Calculated properties

1. Ga₄GeO₈(201̄) (C2/m) with a Ti₂AlN(0001) (P6₃/mmc) overlayer: r2SCAN+rVV10 with HSE06 band edges (remark: this method failed a lab check: a barrier's change between two metals on one substrate) n-type barrier height 0.49 eV, p-type barrier height 3.76 eV